Simulation summary

r2SCAN meta-GGA gives MoMn3Ni12 (space group P4/mmm) a Bader volume averaged over Mo sites of 12.7 Å3, a Bader volume averaged over Mn sites of 10.1 Å3 and a Bader volume averaged over Ni sites of 11.5 Å3.